Computed values

Crystal  Symmetry  Case  Theory  Remark  Photon energy at the acceptor emission maximum [eV]
AlPaBr₆Cl₂  C2  selenium replacing bromine  the study of a defect (r2SCAN+rVV10, against HSE06's band edges)  relaxed again to a volume 11% smaller than its try's  1.11